Simulation summary

According to DFT (r2SCAN), BiGa₂S₄ [P4/nnc, #126] has a root mean square atomic displacement (Bi, ∥ c, 298 K) of 0.104 angstrom, an rms displacement of Bi perpendicular to c at 298 K of 0.116 angstrom, a root mean square atomic displacement (Ga, ∥ c, 298 K) of 0.086 angstrom, an rms displacement of Ga perpendicular to c at 298 K of 0.121 angstrom, a root mean square atomic displacement (S, ∥ c, 298 K) of 0.104 angstrom and an rms displacement of S perpendicular to c at 298 K of 0.115 angstrom.
According to r2SCAN+rVV10, BiInS₂ [R3̄m, #166] has a root mean square atomic displacement (Bi, ∥ c, 298 K) of 0.122 angstrom, an rms displacement of Bi perpendicular to c at 298 K of 0.106 angstrom, a root mean square atomic displacement (In, ∥ c, 298 K) of 0.148 angstrom, an rms displacement of In perpendicular to c at 298 K of 0.144 angstrom, a root mean square atomic displacement (S, ∥ c, 298 K) of 0.117 angstrom and an rms displacement of S perpendicular to c at 298 K of 0.104 angstrom.
At the r2SCAN+U level, Mg₂MnO₄ [Cmmm, #65] shows an O rms displacement from equilibrium along a, ⟨u_a²⟩^(1/2), at 298 K of 0.067 angstrom, a u_rms(O) along b at 298 K of 0.065 angstrom and a root mean square atomic displacement (O, ∥ c, 298 K) of 0.063 angstrom.
At the r2SCAN+U level, 12R-CrCs₂F₆Na shows a root mean square atomic displacement (Cs, ∥ c, 298 K) of 0.132 angstrom, an rms displacement of Cs perpendicular to c at 298 K of 0.120 angstrom, a root mean square atomic displacement (Na, ∥ c, 298 K) of 0.107 angstrom, an rms displacement of Na perpendicular to c at 298 K of 0.116 angstrom, a root mean square atomic displacement (Cr, ∥ c, 298 K) of 0.090 angstrom and an rms displacement of Cr perpendicular to c at 298 K of 0.092 angstrom.
According to DFT (r2SCAN), Al₂O₇Rb₂Sb₂ [P3̄m1, #164] has a root mean square atomic displacement (Rb, ∥ c, 298 K) of 0.132 angstrom, an rms displacement of Rb perpendicular to c at 298 K of 0.121 angstrom, a root mean square atomic displacement (Al, ∥ c, 298 K) of 0.114 angstrom, an rms displacement of Al perpendicular to c at 298 K of 0.081 angstrom, a root mean square atomic displacement (Sb, ∥ c, 298 K) of 0.102 angstrom and an rms displacement of Sb perpendicular to c at 298 K of 0.094 angstrom.
At the DFT (r2SCAN) level, BaCo₂Ge₂ [I4/mmm, #139] shows a root mean square atomic displacement (Ba, ∥ c, 298 K) of 0.096 angstrom, an rms displacement of Ba perpendicular to c at 298 K of 0.095 angstrom, a root mean square atomic displacement (Co, ∥ c, 298 K) of 0.097 angstrom, an rms displacement of Co perpendicular to c at 298 K of 0.086 angstrom, a root mean square atomic displacement (Ge, ∥ c, 298 K) of 0.103 angstrom and an rms displacement of Ge perpendicular to c at 298 K of 0.084 angstrom.
At the r2SCAN+rVV10 level, CsAuTe [Pmma] shows a Cs rms displacement from equilibrium along a, ⟨u_a²⟩^(1/2), at 298 K of 0.175 angstrom, a u_rms(Cs) along b at 298 K of 0.162 angstrom, a root mean square atomic displacement (Cs, ∥ c, 298 K) of 0.190 angstrom, an Au rms displacement from equilibrium along a, ⟨u_a²⟩^(1/2), at 298 K of 0.162 angstrom, a u_rms(Au) along b at 298 K of 0.170 angstrom and a root mean square atomic displacement (Au, ∥ c, 298 K) of 0.156 angstrom.
At the DFT (r2SCAN) level, CuO₄Rh₂ [I4₁/amd, #141] shows a root mean square atomic displacement (Cu, ∥ c, 298 K) of 0.133 angstrom, an rms displacement of Cu perpendicular to c at 298 K of 0.080 angstrom, a root mean square atomic displacement (Rh, ∥ c, 298 K) of 0.076 angstrom, an rms displacement of Rh perpendicular to c at 298 K of 0.058 angstrom, a root mean square atomic displacement (O, ∥ c, 298 K) of 0.090 angstrom and an rms displacement of O perpendicular to c at 298 K of 0.072 angstrom.